r2SCAN gives Ca(OH)F (Pmn2$_1$, no. 31) a per-atom electron population of the occupied O(2p) states of 5.2, a centre of gravity of the occupied O 2p states with respect to the top of the valence band of -1.23 eV, a per-atom electron population of the occupied H(1s) states of 0.3, a centre of gravity of the occupied H 1s states with respect to the top of the valence band of -4.26 eV, a per-atom electron population of the occupied F(2p) states of 5.8 and a centre of gravity of the occupied F 2p states with respect to the top of the valence band of -2.65 eV.

r2SCAN gives Ta$_5$Ru$_6$Ge (Immm, no. 71) a per-atom electron population of the occupied Ta(5d) states of 3.8, an occupied Ta 5d band center relative to the Fermi level of -3.14 eV, a per-atom electron population of the occupied Ru(4d) states of 7.3, an occupied Ru 4d band center relative to the Fermi level of -3.06 eV, a per-atom electron population of the occupied Ge(4s) states of 1.3 and an occupied Ge 4s band center relative to the Fermi level of -10.00 eV.

r2SCAN gives Au$_4$GaSn$_2$Sb (P2/m, no. 10) a per-atom electron population of the occupied Sb(5p) states of 3.3 and an occupied Sb 5p band center relative to the Fermi level of -3.59 eV.

r2SCAN predicts that Sr$_2$AgAu (Amm2, no. 38) has a per-atom electron population of the occupied Ag(4d) states of 9.9, an occupied Ag 4d band center relative to the Fermi level of -5.14 eV, a per-atom electron population of the occupied Au(5d) states of 9.9 and an occupied Au 5d band center relative to the Fermi level of -4.62 eV.

r2SCAN predicts that rubidium hexatitanate (C2/m, no. 12) has a per-atom electron population of the occupied Rb(4p) states of 6.0, a centre of gravity of the occupied Rb 4p states with respect to the top of the valence band of -8.35 eV, a per-atom electron population of the occupied Ti(3d) states of 2.0, a centre of gravity of the occupied Ti 3d states with respect to the top of the valence band of -2.96 eV, a per-atom electron population of the occupied O(2p) states of 4.9 and a centre of gravity of the occupied O 2p states with respect to the top of the valence band of -2.16 eV.

r2SCAN gives KCu(CO$_3$)$_2$ (R$\bar{3}$, no. 148) a per-atom electron population of the occupied K(3p) states of 6.0, a centre of gravity of the occupied K 3p states with respect to the top of the valence band of -11.23 eV, a per-atom electron population of the occupied Cu(3d) states of 9.0, a centre of gravity of the occupied Cu 3d states with respect to the top of the valence band of -3.19 eV, a per-atom electron population of the occupied C(2p) states of 1.4 and a centre of gravity of the occupied C 2p states with respect to the top of the valence band of -6.17 eV.

r2SCAN+rVV10 gives Rb3HClF (P21/m) a per-atom electron population of the occupied F(2p) states of 5.9 and a centre of gravity of the occupied F 2p states with respect to the top of the valence band of -2.74 eV.

r2SCAN+rVV10 gives Rb3Sc2CrTe6 (C2/m) a per-atom electron population of the occupied Rb(4p) states of 6.0, a centre of gravity of the occupied Rb 4p states with respect to the top of the valence band of -11.85 eV, a per-atom electron population of the occupied Sc(3d) states of 1.6, a per-atom electron population of the occupied Cr(3d) states of 4.8, a centre of gravity of the occupied Cr 3d states with respect to the top of the valence band of -2.14 eV and a per-atom electron population of the occupied Te(5s) states of 1.8.